Simulation summary

r²SCAN+rVV10 predicts that Ag2ScCl7 in C2/m has a largest atomic moment of 0.37 μB, a magnetisation of 0.00 T and a lead of parallel spins over the best other order of -13 meV per magnetic atom.

DFT (r2SCAN) predicts that GaIr2LaSn in No. 129 has a states at the Fermi level per eV per atom of its element (Sn 5p) of 0.29.

DFT (r2SCAN) gives CsH6InRu in No. 149 a r2SCAN gap without the coupling of 2.46 eV.

PET-OMAD-S (machine-learned potential) predicts that Au3Pt4 in No. 146 has a shear modulus (Hill average) of 33.34 GPa, a Young's modulus (Hill average) of 95.22 GPa, an elastic constant C11 of 271.6 GPa, an elastic constant C12 of 203.1 GPa, an elastic constant C13 of 190.1 GPa and an elastic constant C33 of 277.9 GPa.

hybrid DFT (HSE06) predicts that Nd2O7Pd2 in No. 227 (remark: 4f levels left out) has a calculated least direct gap of 2.69 eV and a calculated band gap with spin-orbit coupling of 2.20 eV.

DFT (r2SCAN) gives Ba3Y2O5Cl2 in I4/mmm an electrons per atom (filled shells, Ba 5p) of 5.9, a band centre from the valence band top (filled shells, Ba 5p) of -11.21 eV, an electrons per atom (filled shells, Y 4d) of 1.4, a band centre from the valence band top (filled shells, Y 4d) of -1.81 eV, an electrons per atom (filled shells, O 2p) of 5.1 and a band centre from the valence band top (filled shells, O 2p) of -1.15 eV.

r²SCAN+rVV10 predicts that Ag(001) on an Al-terminated Nb2AlC(0001) (211 MAX structure) substrate has a work of separation of 2.83 J/m², a work of adhesion (at most twice the metal's surface energy) of 2.59 J/m², a contact angle of 0 degrees and a spacing of 2.04 Å.

DFT (r2SCAN) gives CuPtS2 in Pmna a permittivity at 633 nm (ε1) of 11 and a permittivity at 633 nm (ε2) of 8.2.

hybrid DFT (HSE06) gives KO7SeV2 in No. 62 a sizes of the largest moments within atomic spheres (V) of 0.70 μB and a sizes of the largest moments within atomic spheres (O) of 0.10 μB.

r²SCAN+D3(BJ) gives the (100) surface of Ca2AsH in P4/nmm (4.4 Å film) a surface ionization energy of 3.67 eV.

DFT (r2SCAN) predicts that IrNb5Tc4 in No. 123 has an energy of formation of -0.40 eV/atom.

r²SCAN+rVV10 predicts that a-Si:H (25 at.% H, 1.947 g/cc) (remark: a learned potential made the glass) has a Young's modulus of 70.4 GPa, a mean coordination of 3.99, a mean bond length of 2.355 Å, a formation energy of 0.204 eV/atom and a pressure of 0.026 GPa.

r²SCAN+U gives Li4Sn3V5O16 in P1 an electrons per atom (filled shells, O 2p) of 5.1 and a band centre from the valence band top (filled shells, O 2p) of -4.01 eV.

r²SCAN+rVV10 predicts that In5I5Cl in C2/m has an energy of formation of -0.54 eV/atom.

r²SCAN+U gives K2Pu3O8(SeO3)2 in P-1 a volume of 16.8 Å³/atom.

DFT (r2SCAN) gives GaN3Sr3 in No. 176 a rms displacement along one axis at 0 K (Sr) of 0.040 Å, a rms displacement along one axis at 0 K (Ga) of 0.039 Å and a rms displacement along one axis at 0 K (N) of 0.061 Å.

DFT (r2SCAN) gives amorphous Zr63N37 (remark: a learned potential made the glass; some cells are partly ordered; this method failed its lab check) a total thermal conductivity at 300 K of 3.35 W/(m K), an electronic thermal conductivity at 300 K of 2.74 W/(m K) and a vibrational thermal conductivity at 300 K of 0.60 W/(m K).

DFT (r2SCAN) gives Bi6FeMn5 in No. 148 a calculated band gap of 0.00 eV.

r²SCAN+rVV10 gives a P4/mbm V3B2(110)/F-43m BN(110) stack a shortest distance across of 1.89 Å and an interface dipole of -0.24 eV.

HSEsol gives RuCu in Pm-3m a density of states within about 0.2 eV of the Fermi level of 0.775 states/eV per atom and a mean Fermi velocity of 5.734 10⁵ m/s.

DFT (r2SCAN) gives GaNiPtY in No. 186 a daylight through a 10 nm film of 34 %, a width of hyperbolic range of 0.00 eV and a mean interband ε2 from 800 to 2500 nm of 33.

DFT (r2SCAN) predicts that Mg2O13Sn9 in No. 12 has a calculated band gap with spin-orbit coupling of 0.00 eV.

DFT (r2SCAN) gives Mo3Rh in No. 223 a Poisson's ratio (Hill average) of 0.334, a longitudinal speed of sound in a polycrystal of 6.276 km/s, a transverse speed of sound in a polycrystal of 3.132 km/s and an elastic Debye temperature of 421.8 K.

hybrid DFT (HSE06) gives the CdHg2S3 (100) surface in No. 44 (film thickness 10.4 Å) a surface ionization energy of 6.21 eV.